DFT results

r²SCAN gives tetragonal Pr2MgNi2 (space group P4/mbm, #127) an elastic stiffness C11 of 80.0 GPa, an elastic stiffness C12 of 52.3 GPa, an elastic stiffness C13 of 52.4 GPa, an elastic stiffness C33 of 91.0 GPa, an elastic stiffness C44 of 34.0 GPa and an elastic stiffness C66 of 33.1 GPa.

r²SCAN predicts that Y2InSbO7 (space group Imma) has an elastic stiffness C44 of 97.9 GPa, an elastic stiffness C55 of 80.8 GPa and an elastic stiffness C66 of 105 GPa.

r²SCAN gives monoclinic Cu2ZrSe2S (space group C2/m, #12) an elastic stiffness C44 of 15.6 GPa, an elastic stiffness C55 of 21.4 GPa, an elastic stiffness C66 of 22.3 GPa, an elastic stiffness C15 of 16.9 GPa, an elastic stiffness C25 of 8.5 GPa and an elastic stiffness C35 of 7.8 GPa.

r²SCAN gives tetragonal Co2NiAl3 (space group P4/mmm, #123) an elastic stiffness C11 of 280 GPa, an elastic stiffness C12 of 132 GPa, an elastic stiffness C13 of 124 GPa, an elastic stiffness C33 of 273 GPa, an elastic stiffness C44 of 149 GPa and an elastic stiffness C66 of 149 GPa.

r²SCAN predicts that tetragonal Mn6ZnGeN2 (space group P4/mmm, #123) has an elastic stiffness C11 of 215 GPa, an elastic stiffness C12 of 44.6 GPa, an elastic stiffness C13 of 62.4 GPa, an elastic stiffness C33 of 217 GPa, an elastic stiffness C44 of 59.2 GPa and an elastic stiffness C66 of 50.4 GPa.

r²SCAN predicts that Sc3NiRu2 (space group P4/mmm) has an elastic stiffness C11 of 264 GPa, an elastic stiffness C12 of 75.0 GPa, an elastic stiffness C13 of 79.6 GPa, an elastic stiffness C33 of 250 GPa, an elastic stiffness C44 of 49.7 GPa and an elastic stiffness C66 of 53.3 GPa.

r²SCAN predicts that monoclinic SrZnTeO5 (space group C2/c, #15) (remark: elastically unstable) has an elastic stiffness C46 of 37.7 GPa.

r²SCAN+rVV10 predicts that orthorhombic Cs5GeP3 (space group Pnma, #62) has an elastic stiffness C44 of 7.1 GPa, an elastic stiffness C55 of 6.8 GPa and an elastic stiffness C66 of 9.5 GPa.

r²SCAN+rVV10 gives triclinic Mn(O2)F4 (space group P-1, #2) an elastic stiffness C45 of 1.0 GPa, an elastic stiffness C46 of -1.6 GPa and an elastic stiffness C56 of 4.2 GPa.

r²SCAN gives tetragonal ScFe2P2 (space group I4/mmm, #139) an elastic stiffness C11 of 377 GPa, an elastic stiffness C12 of 122 GPa, an elastic stiffness C13 of 104 GPa, an elastic stiffness C33 of 320 GPa, an elastic stiffness C44 of 118 GPa and an elastic stiffness C66 of 154 GPa.

r²SCAN+rVV10 gives K3TaSe4 (space group Pnma) an elastic stiffness C44 of 7.3 GPa, an elastic stiffness C55 of 8.3 GPa and an elastic stiffness C66 of 8.9 GPa.

r²SCAN gives La3Pd2Ge4 (space group C2/m) an elastic stiffness C44 of 38.9 GPa, an elastic stiffness C55 of 49.3 GPa, an elastic stiffness C66 of 40.8 GPa, an elastic stiffness C15 of -13.9 GPa, an elastic stiffness C25 of -14.5 GPa and an elastic stiffness C35 of -18.6 GPa.